Crystal, Symmetry, Functional, ΔHf [eV per atom]
CaCuNiF6, P42nm, r2SCAN+U, -2.74
ZnSiPSb, "Cc, no. 9", HSE06 hybrid DFT, -0.17